DFT results

With r2SCAN meta-GGA, we obtain for Cu$_{2}$W$_{2}$Ta$_{2}$Ti (I4/mmm, no. 139) a volume of the unit cell (Z = 2) of 217.6 Å³. Calculations on BaFePdP2 (F222) with HSE06 hybrid DFT yield a volume of the unit cell (20 atoms) of 407.5 Å³. Calculations on GaSe (P-6m2) with r2SCAN meta-GGA yield a volume of the unit cell (8 atoms) of 205.6 Å³. With DFT (PBEsol), we obtain for WYN$_{3}$ (Ama2, no. 40) a volume of the unit cell (20 atoms) of 291.2 Å³. Calculations on InCdGe (F$\bar{4}$3m, no. 216) with DFT (PBEsol) yield a volume of the unit cell (Z = 4) of 290.8 Å³ and a volume per atom of 24.23 Å³. Calculations on La2SbAs (R-3m) with rMS-RPBEl yield a volume of the unit cell (hexagonal axes, 12 atoms) of 386.5 Å³. Calculations on TaB6 (R-3m) with r2SCAN meta-GGA yield a volume of the unit cell (hexagonal axes, Z = 12) of 692.2 Å³. Calculations on Zn$_{3}$RbCs$_{2}$H$_{9}$ (R$\bar{3}$m, no. 166) with DFT (PBEsol) yield a volume of the unit cell (hexagonal axes) of 619.6 Å³ and a number of atoms in the cell of 45.